Simulation summary

| formula | space group | functional | result |
|---|---|---|---|
| Nb2CoIr9 | P4/mmm, No. 123 | r2SCAN | V_zz at the Nb nucleus -0.73 ×10²¹ V/m²; η_Q(Nb) 0.00; size of the Nb NMR quadrupolar coupling C_Q 5.65 MHz; Nb NQR frequency ν_NQR (highest line) 0.941 MHz; V_zz at the Co nucleus -5.03 ×10²¹ V/m²; η_Q(Co) 0.00 |
| Sc5Co4Ru | P4/mmm, No. 123 | r2SCAN | V_zz at the Ru nucleus 2.04 ×10²¹ V/m²; η_Q(Ru) 0.00; size of the Ru NMR quadrupolar coupling C_Q 22.7 MHz; Ru NQR frequency ν_NQR (highest line) 6.82 MHz |
| Ti4FeCo5 | P4/mmm, No. 123 | r2SCAN | V_zz at the Fe nucleus -0.14 ×10²¹ V/m²; η_Q(Fe) 0.00 |
| Mn2Te3O8 | C2/c, No. 15 | r2SCAN+U | V_zz at the Mn nucleus -2.14 ×10²¹ V/m²; η_Q(Mn) 0.33; size of the Mn NMR quadrupolar coupling C_Q 17.1 MHz; Mn NQR frequency ν_NQR (highest line) 5.02 MHz |
| CoNiAs | P4/nmm, No. 129 | r2SCAN | V_zz at the Co nucleus -2.46 ×10²¹ V/m²; η_Q(Co) 0.43; size of the Co NMR quadrupolar coupling C_Q 24.9 MHz; Co NQR frequency ν_NQR (highest line) 5.24 MHz; V_zz at the Ni nucleus -1.95 ×10²¹ V/m²; η_Q(Ni) 0.75 |
| RhPdCu6 | P4/mmm | r2SCAN | V_zz at the Rh nucleus -1.91 ×10²¹ V/m²; η_Q(Rh) 0.00; V_zz at the Pd nucleus 0.37 ×10²¹ V/m²; η_Q(Pd) 0.00; size of the Pd NMR quadrupolar coupling C_Q 5.86 MHz; Pd NQR frequency ν_NQR (highest line) 1.76 MHz |
| cubic perovskite CsCdBr3 | Pm-3m | r2SCAN+rVV10 | V_zz at the Cs nucleus 0.00 ×10²¹ V/m²; V_zz at the Cd nucleus 0.00 ×10²¹ V/m²; V_zz at the Br nucleus 27.7 ×10²¹ V/m²; η_Q(Br) 0.00; size of the Br NMR quadrupolar coupling C_Q 207 MHz; Br NQR frequency ν_NQR (highest line) 103 MHz |
| Sc3Fe4Ge2Si2 | Immm, No. 71 | r2SCAN | V_zz at the Si nucleus -2.54 ×10²¹ V/m²; η_Q(Si) 0.51 |
| Ca2CuAg | Amm2 | r2SCAN | V_zz at the Cu nucleus -2.65 ×10²¹ V/m²; η_Q(Cu) 0.87; size of the Cu NMR quadrupolar coupling C_Q 14.1 MHz; Cu NQR frequency ν_NQR (highest line) 7.89 MHz; V_zz at the Ag nucleus 5.64 ×10²¹ V/m²; η_Q(Ag) 0.93 |
| CePaMoO6 | P-31c, No. 163 | r2SCAN+U | V_zz at the Mo nucleus 0.95 ×10²¹ V/m²; η_Q(Mo) 0.00; size of the Mo NMR quadrupolar coupling C_Q 0.507 MHz; Mo NQR frequency ν_NQR (highest line) 0.152 MHz; V_zz at the O nucleus 3.39 ×10²¹ V/m²; η_Q(O) 0.58 |
| α-K2Hg3Ge2S8 | - | r2SCAN+rVV10 | V_zz at the K nucleus -0.52 ×10²¹ V/m²; η_Q(K) 0.63; size of the K NMR quadrupolar coupling C_Q 0.758 MHz; K NQR frequency ν_NQR (highest line) 0.404 MHz; V_zz at the Ge nucleus -3.56 ×10²¹ V/m²; η_Q(Ge) 0.85 |
| La2YCu2 | P4/mbm, No. 127 | r2SCAN | V_zz at the La nucleus -5.63 ×10²¹ V/m²; η_Q(La) 0.40; size of the La NMR quadrupolar coupling C_Q 28.1 MHz; La NQR frequency ν_NQR (highest line) 5.91 MHz; V_zz at the Y nucleus 0.77 ×10²¹ V/m²; η_Q(Y) 0.00 |